Calculations on La2O2S3Sn (Pnma) with r2SCAN yield a static dielectric constant κ of 17.6. With PBEsol, we obtain for F6LuRh (R-3) a static dielectric constant κ of 5.7. With r2SCAN, we obtain for MgO6Pt3 (Cmmm) a static dielectric constant κ of 14.3. Calculations on Se2TeY2 (Immm) with r2SCAN and r2SCAN+rVV10 yield a static dielectric constant κ of 14.4. Calculations on beta-aluminum trifluoride with r2SCAN yield a static dielectric constant κ of 4.2. In the lab, AlF3 (R-3c) shows a static permittivity of 6. With r2SCAN, we obtain for F7YZr (P21) a static dielectric constant κ of 7.8. With r2SCAN+U and HSE06, we obtain for Cr3O8Sr2 (P-1) a static dielectric constant κ of 15.1. Calculations on F6GaHgTl (P312) with PBEsol yield a static dielectric constant κ of 9.8. Calculations on KLi3Lu4O16Si4 (P1) with r2SCANh yield a static dielectric constant κ of 11.9. Calculations on Cd2B2O5 (cadmium pyroborate) (P-1) with r2SCAN yield a static dielectric constant κ of 9.0. Calculations on BaZnOTe (P63mc) with r2SCAN yield a static dielectric constant κ of 11.4.